Simulation summary

Ga2Se5 in #87; r2SCAN+rVV10; unit cell volume (14 atoms): 340.9 Å³
hawleyite (CdS); MS2; cell volume V (8 atoms): 202.2 Å³
BaMgFeH6 in #216; PET-OMat-S+D3(BJ) (machine-learned potential); cell volume: 377.0 Å³; number of atoms in the cell: 36
KRhO2 in R3m; r²SCAN; cell volume (hexagonal axes, 12 atoms): 153.3 Å³; volume per atom: 12.78 Å³
Lu3TaO7 in P-1; r2SCANh; unit-cell volume (44 atoms): 555.7 Å³
Cd5CrNi2O8 in #123; r²SCAN; unit cell volume: 192.0 Å³; number of formula units Z: 1
MgGeP2 in #92; r²SCAN; unit cell volume: 368.6 Å³; number of atoms in the cell: 16
HfHg in P21/m; r²SCAN; conventional cell volume (Z = 6): 267.2 Å³
Ca2PtZn in #225; r²SCAN; unit cell volume (16 atoms): 353.1 Å³; volume per atom: 22.07 Å³
AlGa5NP2As3 in #8; LDA; unit cell volume: 453.3 Å³; number of formula units Z: 2
Ag12SiGeS2O16 in #119; r²SCAN; volume of the unit cell: 878.6 Å³; number of formula units Z: 2
GaSiO3 in #162; PBEsol; unit cell volume (10 atoms): 115.0 Å³
Al2BiSe in #166; rev-vdW-DF2; cell volume (hexagonal axes, Z = 3): 286.7 Å³; volume per atom: 23.90 Å³
Hf6NO in #147; PBEsol; unit-cell volume (24 atoms): 404.5 Å³; volume per atom: 16.85 Å³
Ag2CdSiSe4 in I-42m; HSE06; unit-cell volume (16 atoms): 415.0 Å³
MgSO4 in #82; MS0; volume of the conventional unit cell (Z = 2): 207.1 Å³